Computed values

r2SCAN with spin–orbit coupling predicts that electrons in ScIn3S6 [R3] has a peak thermoelectric power factor per relaxation time at 300 K for a thermopower magnitude of 100 μV/K or more of 4.9 ×10¹⁰ W/(m K² s) and a peak thermoelectric power factor per relaxation time at 600 K for a thermopower magnitude of 100 μV/K or more of 18 ×10¹⁰ W/(m K² s). r2SCAN with spin–orbit coupling predicts that electrons in Sr3AlHO4 [I4/mcm] has a peak thermoelectric power factor per relaxation time at 300 K of 27 ×10¹⁰ W/(m K² s), a peak thermoelectric power factor per relaxation time at 600 K of 57 ×10¹⁰ W/(m K² s) and a peak thermoelectric power factor per relaxation time at 900 K of 72 ×10¹⁰ W/(m K² s). r2SCAN with spin–orbit coupling predicts that electrons in Bi4O7 [P-1] has a peak thermoelectric power factor per relaxation time at 300 K of 5.3 ×10¹⁰ W/(m K² s), a peak thermoelectric power factor per relaxation time at 600 K of 11 ×10¹⁰ W/(m K² s) and a peak thermoelectric power factor per relaxation time at 900 K of 13 ×10¹⁰ W/(m K² s). r2SCAN with spin–orbit coupling gives holes in La3Au3Bi4 [I-43d] (remark: The undoped crystal's own electrons and holes change the coefficient by 10 μV/K or more up to 10¹⁸ per cm³ at 300 K, up to 10²⁰ at 600 K and up to 10²⁰ at 900 K, and the second set's often at heavier doping and lower temperature too. Those values, of which some even have their sign reversed, hang on the gap, and on giving electrons and holes the same relaxation time. r2SCAN usually makes a gap too narrow. HSE06 gives these bands a gap of 0.49 eV) a peak thermoelectric power factor per relaxation time at 300 K of 14 ×10¹⁰ W/(m K² s), a peak thermoelectric power factor per relaxation time at 600 K of 24 ×10¹⁰ W/(m K² s) and a peak thermoelectric power factor per relaxation time at 900 K of 28 ×10¹⁰ W/(m K² s). HSE06 with spin–orbit coupling predicts that electrons in Ge2Sb2Se5 [P-3m1] has a peak thermoelectric power factor per relaxation time at 300 K for a thermopower magnitude of 100 μV/K or more of 2.2 ×10¹⁰ W/(m K² s). HSE06 with spin–orbit coupling gives electrons in Ba2Ag2AsP [P-6m2] a peak thermoelectric power factor per relaxation time at 300 K of 21 ×10¹⁰ W/(m K² s), a peak thermoelectric power factor per relaxation time at 600 K of 59 ×10¹⁰ W/(m K² s) and a peak thermoelectric power factor per relaxation time at 900 K of 97 ×10¹⁰ W/(m K² s). r2SCAN with spin–orbit coupling gives electrons in Mg2(PO4)Cl [Pna21] a peak thermoelectric power factor per relaxation time at 300 K of 2.7 ×10¹⁰ W/(m K² s), a peak thermoelectric power factor per relaxation time at 600 K of 7.6 ×10¹⁰ W/(m K² s) and a peak thermoelectric power factor per relaxation time at 900 K of 14 ×10¹⁰ W/(m K² s). HSE06 with spin–orbit coupling predicts that electrons in PdTeI2 [P-1] has a peak thermoelectric power factor per relaxation time at 300 K for a thermopower magnitude of 100 μV/K or more of 5.9 ×10¹⁰ W/(m K² s) and a peak thermoelectric power factor per relaxation time at 600 K for a thermopower magnitude of 100 μV/K or more of 26 ×10¹⁰ W/(m K² s). r2SCAN with spin–orbit coupling gives electrons in Sr8Cu3In4N5 [Immm] (remark: The undoped crystal's own electrons and holes change the coefficient by 10 μV/K or more up to 10²¹ per cm³ at 300 K, up to 10²¹ at 600 K and up to 10²¹ at 900 K, and the second set's often at heavier doping and lower temperature too. Those values, of which some even have their sign reversed, hang on the overlap, and on giving electrons and holes the same relaxation time. r2SCAN can close a real gap) a peak thermoelectric power factor per relaxation time at 300 K of 1.9 ×10¹⁰ W/(m K² s) and a peak thermoelectric power factor per relaxation time at 600 K of 0.26 ×10¹⁰ W/(m K² s). r2SCAN with spin–orbit coupling gives electrons in Mg4Te3S [Pmm2] a peak thermoelectric power factor per relaxation time at 600 K for a thermopower magnitude of 100 μV/K or more of 5.9 ×10¹⁰ W/(m K² s) and a peak thermoelectric power factor per relaxation time at 900 K for a thermopower magnitude of 100 μV/K or more of 14 ×10¹⁰ W/(m K² s). HSE06 with spin–orbit coupling predicts that holes in Li2Pt(OH)6 [P-3] (remark: The holes are so heavy that they may hop rather than move in bands, which the calculation assumes) has a peak thermoelectric power factor per relaxation time at 300 K of 13 ×10¹⁰ W/(m K² s), a peak thermoelectric power factor per relaxation time at 600 K of 9.4 ×10¹⁰ W/(m K² s) and a peak thermoelectric power factor per relaxation time at 900 K of 7.0 ×10¹⁰ W/(m K² s). HSE06 with spin–orbit coupling gives electrons in CuMg2GaSe4 [I-42m] a peak thermoelectric power factor per relaxation time at 300 K of 1.7 ×10¹⁰ W/(m K² s), a peak thermoelectric power factor per relaxation time at 600 K of 5.5 ×10¹⁰ W/(m K² s) and a peak thermoelectric power factor per relaxation time at 900 K of 13 ×10¹⁰ W/(m K² s). HSE06 with spin–orbit coupling gives holes in MgZn2O3 [P-3m1] a peak thermoelectric power factor per relaxation time at 300 K of 39 ×10¹⁰ W/(m K² s), a peak thermoelectric power factor per relaxation time at 600 K of 110 ×10¹⁰ W/(m K² s) and a peak thermoelectric power factor per relaxation time at 900 K of 140 ×10¹⁰ W/(m K² s). r2SCAN with spin–orbit coupling predicts that holes in Sr6Mg7H26 [C2/m] has a peak thermoelectric power factor per relaxation time at 300 K of 9.5 ×10¹⁰ W/(m K² s), a peak thermoelectric power factor per relaxation time at 600 K of 13 ×10¹⁰ W/(m K² s) and a peak thermoelectric power factor per relaxation time at 900 K of 15 ×10¹⁰ W/(m K² s). r2SCAN with spin–orbit coupling predicts that electrons in ScSbS3 [P2_1/m] (remark: The undoped crystal's own electrons and holes change the coefficient by 10 μV/K or more up to 10¹⁸ per cm³ at 900 K, and the second set's often at heavier doping and lower temperature too. Those values hang on the gap, and on giving electrons and holes the same relaxation time. r2SCAN usually makes a gap too narrow. HSE06 gives these bands a gap of 1.31 eV) has a peak thermoelectric power factor per relaxation time at 300 K of 6.3 ×10¹⁰ W/(m K² s), a peak thermoelectric power factor per relaxation time at 600 K of 14 ×10¹⁰ W/(m K² s) and a peak thermoelectric power factor per relaxation time at 900 K of 19 ×10¹⁰ W/(m K² s). HSE06 with spin–orbit coupling predicts that holes in Ba2Cu2ZrS5 [C2/m] has a peak thermoelectric power factor per relaxation time at 300 K of 8.8 ×10¹⁰ W/(m K² s), a peak thermoelectric power factor per relaxation time at 600 K of 24 ×10¹⁰ W/(m K² s) and a peak thermoelectric power factor per relaxation time at 900 K of 36 ×10¹⁰ W/(m K² s).